Computed values

(001) TaErCa$_2$O$_6$ surface in P2$_1$/c, no. 14 by r²SCAN (remark: from the mean of two faces 1.2 eV apart; about 1.1 eV more on a face of like energy; 4f levels left out) -> surface semilocal EA 1.05 eV, surface ionisation potential from a semi-local functional 5.70 eV